DFT results

crystal, method, shortest film–substrate distance [angstrom], dipole-induced potential shift at the interface [eV]
"PbFCl-type LaSF(001) with a rutile RuO2(100) overlayer, coincidence cell 2", r²SCAN+rVV10, 1.65, 0.466
monoclinic Al2O3(100) with a tetragonal W2B(001) overlayer, r²SCAN+rVV10, 2.33, 1.93